Simulation summary

According to PBEsol+SOC, Mn substituting for Ru in RuAl2 in Fddd (12.5% Mn) has a net spin moment of the cell of 0.925 μB, a largest spin moment on one atom of 1.192 μB and a largest orbital moment on one atom, in size of 0.086 μB.
At the r²SCAN level, the Ba 3d photoelectron line of BaCaAl in I4mm (reference: barium, in space group 229) shows a binding energy from the Fermi level of 780.07 eV, a binding energy shift of -0.43 eV, an initial state part of the shift of -0.49 eV and a screening part of the shift of 0.06 eV.
According to r²SCAN, the Ti4SiN3(10-11) surface in P63/mmc has a surface energy of 1.93 J/m2.
At the r²SCAN level, V4Mn2Ga3C3 in C2/c shows a magnetisation of 0.44 T and a spin polarisation at Fermi level of -31 %.
At the r²SCAN level, ordered Zr0.5Ti0.5Co2 in F-43m (remark: metallic, and in good metals electrons carry most of the heat) shows a bulk over shear modulus of 2.25, a longitudinal sound speed of 5.88 km/s, a transverse sound speed of 3.11 km/s, a mean sound speed of 3.47 km/s, a Debye temperature of 437 K and a minimum lattice thermal conductivity of 1.2 W/(m K).
At the HSE level, LaY4Ag in P4/mmm (remark: doubtful: it includes the strain energy of another functional's geometry) shows a formation energy of -0.07 eV/atom.
According to vdW-DF3-opt1, BiSbSi2O7 in C2 has a calculated smallest direct gap of 2.271 eV.
At the r2SCAN with HSE06 band edges level, Li on Zn's site in ilmenite-type ZnSnO3 in R-3 (remark: further charges may be stable) shows a zero phonon line (electron capture at charge 0) of 2.53 eV, a relaxation energy (electron capture at charge 0) of 1.01 eV, a mean phonon energy (electron capture at charge 0) of 51 meV, a lower bound on the Huang Rhys factor (electron capture at charge 0) of 19.8, a classical barrier to nonradiative capture (electron capture at charge 0) of 0.57 eV and an emission peak if radiative (electron capture at charge 0) of 1.52 eV.
According to r²SCAN, Ca3Cu8Ga in R3m has a unscreened plasma energy of free electrons of 3.53 eV, a least unscreened plasma energy over polarisations of 3.26 eV, a lowest plasmon of 10.23 eV, a plasmonic quality −ε1/ε2 at 633 nm of 0.65, a sunlight absorbed by an opaque piece of 32 % and a daylight through a 10 nm film of 32 %.
At the r²SCAN level, Ta3WRu in Cmcm shows a nearest neighbours (Ta–Ru) of 2.74 Å and a nearest neighbours (Ta–W) of 2.75 Å.
According to r²SCAN, Ba2CaPd2 in Immm has a wavelength (dip in reflectance) of 480 nm and a reflectance (dip in reflectance) of 41 %.
According to r2SCAN + SOC, electrons as charge carriers in MoCr2Si6 in C222 (remark: The undoped crystal's own electrons and holes change the coefficient by 10 μV/K or more up to 10¹⁹ per cm³ at 600 K and up to 10²⁰ at 900 K, and the second set's often at heavier doping and lower temperature too. Those values, of which some even have their sign reversed, hang on the gap, and on giving electrons and holes the same relaxation time. HSE06 gives these bands a gap of 1.10 eV) has a highest power factor over relaxation time (300 K) of 10 ×10¹⁰ W/(m K² s), a highest power factor over relaxation time (600 K) of 27 ×10¹⁰ W/(m K² s) and a highest power factor over relaxation time (900 K) of 43 ×10¹⁰ W/(m K² s).
At the HSE06 + SOC level, holes in 2H-WS2 in P63/mmc shows a Seebeck coefficient at 900 K (doping 1e+18 per cm³) of 580 μV/K, a Seebeck coefficient at 900 K (doping 1e+19 per cm³) of 384 μV/K, a Seebeck coefficient at 900 K (doping 1e+20 per cm³) of 200 μV/K and a Seebeck coefficient at 900 K (doping 1e+21 per cm³) of 83 μV/K.
According to r²SCAN, W2MoSi3 in P4/nmm has a bulk modulus of 249 GPa.
At the r²SCAN level, tin substituting for germanium adjacent to boron substituting for silicon in zinc-blende Si0.5Ge0.5 in F-43m (ordered alloy structure) (remark: B_Si–Sn_Ge(-1) can rearrange into a lower defect; B_Si(-1) can rearrange into a lower defect; Sn_Ge(0) can rearrange into a lower defect) shows a binding energy (positive if they attract) (B_Si(-1) + Sn_Ge(0) → B_Si–Sn_Ge(-1)) of 0.16 eV.
According to r²SCAN, Nd3WO6(BO3) in P63 has a highest polar longitudinal frequency of 1349 cm-1.
According to r2SCAN shifted to the HSE06 gap, MnPt2O6 in P-31m has a calculated onset above band gap of 0.20 eV, an onset of direct absorption at 10 per μm of 1.50 eV, a direct absorption at 589 nm of 22 per μm and an efficiency of an ideal solar cell 0.5 μm thick by direct absorption of 27.0 %.
At the PBEsol + SOC level, BaIr2GaAs in I4mm shows an electron phonon coupling lambda of 0.22, a three lowest branches share of lambda of 43 %, a superconducting temperature of 0.00 K, a superconducting temperature anisotropic of 0.00 K, a Sommerfeld coefficient with phonon enhancement of 3.5 mJ/(K² mol of formula units) and a states of both spins at Fermi level of 0.24 per eV per atom.
At the r²SCAN level, Cr migration by the interstitial mechanism in ZnTe in F-43m (zinc-blende, charge +1, unpaired electrons: 5) shows a migration barrier (in all three dimensions) of 0.31 eV.
At the r²SCAN level, silicon substituting for aluminum adjacent to beryllium substituting for aluminum in wurtzite AlN in P63mc shows a lowest energy found relative to the nearest pair (charge 0, 4.37 Å apart) of 0.20 eV.
According to r²SCAN, BaMgNa2V2O8 in P-3 has a lowest optical phonon at the zone centre (negative if imaginary) of 66.85 cm⁻¹.
At the r²SCAN level, VSbO5 in C2/c shows a mean on site force constant (V) of 798 N/m, a mean on site force constant (Sb) of 554 N/m and a mean on site force constant (O) of 263 N/m.
According to r²SCAN, Tm2Ir2Cu in Immm has a density of 13.94 g/cm³, an energy above competing phases of 25 meV/atom and a states at Fermi level of 0.50 per eV per atom.
According to r2SCAN+rVV10, La4Rh2I in R-3m has a field gradient Vzz (Rh) of -4.01 ×10²¹ V/m², a field gradient's asymmetry (Rh) of 0.00, a field gradient Vzz (I) of 9.02 ×10²¹ V/m², a field gradient's asymmetry (I) of 0.00, a quadrupole coupling size (I) of 150 MHz and a highest NQR line (I) of 45.0 MHz.
According to r2SCAN+rVV10, GeSb4Se7 in P-3m1 (shear strain of +4.5% between the [1-100] and [0001] directions) (remark: without LO-TO splitting) has a highest zone-center phonon frequency of 212 cm-1.
According to r2SCAN+rVV10 with HSE06 band edges, S vacancy in Hg3TeS2 in Cc (site 4a at 0.39 0.26 0.64, in the growth that favours it most) (remark: further charges may be stable) has a formation energy with Fermi level in mid gap of 0.08 eV.
According to r²SCAN, the (11-20) surface of ZrNbCGe in P-3m1 (8.1 Å film) has a work function of 3.56 eV.
According to revPBE, CeCoIn5 in P4/mmm has a formation energy of -0.24 eV/atom.
At the r²SCAN level, Y2Mg3Pd2 in C2/m shows a reflectance (450 nm) of 53 %, a reflectance (550 nm) of 62 %, a reflectance (633 nm) of 66 % and a reflectance (650 nm) of 67 %.
According to r²SCAN, Zr2Rh4Ga3 in C2/m (remark: elastically unstable) has an elastic constant (C46) of 4.1 GPa.
According to r²SCAN, YbIn2Sb2 in P-3m1 (at the lattice parameters of YbCd2Sb2) has a lowest optical phonon at the zone centre (negative if imaginary) of 56.62 cm⁻¹.
At the r2SCAN+rVV10 level, C16H26Cl4N2O8Pt in P-1 shows a formation energy of -0.44 eV/atom.